Simulation summary

Sc5 Te2 (Cmcm)
functional: r2SCAN meta-GGA
net magnetic moment: 1.13 μB per formula unit

Ca2 Mn1 O3 (P-3m1)
functional: TASK
remark: other calculations of this phase find no net moment
net magnetic moment: 5.00 μB per formula unit

Heusler Ni2TiGa
functional: optB86b-vdW
net magnetic moment: 0.00 μB per formula unit

As3 Ir1 Si3 (Pmn2_1)
functional: r2SCAN meta-GGA
net magnetic moment: 0.00 μB per formula unit

Ge3 Ni2 O8 (R-3m)
functional: r2SCAN+U
net magnetic moment: 0.00 μB per formula unit

F3 Fe1 Fr1 (C2/m)
functional: r2SCAN+U
net magnetic moment: 0.00 μB per formula unit

C1 O4 Si3 (C2/c)
functional: r2SCAN meta-GGA
net magnetic moment: 0.00 μB per formula unit

Rh1 Ru3 Si2 Ti2 (Pn-3m)
functional: r2SCAN meta-GGA
net magnetic moment: 0.89 μB per formula unit

Ge1 Li1 Y2 (Fm-3m)
functional: r2SCAN meta-GGA
net magnetic moment: 0.00 μB per formula unit

O6 Se2 Sn1 (P-3)
functional: r2SCAN+U+rVV10
net magnetic moment: 0.00 μB per formula unit

Ag1 Al2 Ca1 (R-3m)
functional: GGA-PBEsol
net magnetic moment: 0.00 μB per formula unit

Ru6Cu2IrCo6 (Cm)
functional: GGA-PBEsol
remark: not the ground state; doubtful: two programs disagree under PBEsol
net magnetic moment: 6.55 μB per formula unit

CaFe2Cr3O8 (R-3m)
functional: r2SCAN meta-GGA
net magnetic moment: 0.00 μB per formula unit

Li1 Mn1 Se2 (P3m1)
functional: r2SCAN+rVV10
net magnetic moment: 4.0 μB per formula unit

Ca5 Ga2 H1 I1 (I4/mcm)
functional: GGA-PBEsol
net magnetic moment: 0.00 μB per formula unit

Ag1 Ba1 O6 Ru1 Ti1 (Pmm2)
functional: r2SCAN meta-GGA
net magnetic moment: 0.00 μB per formula unit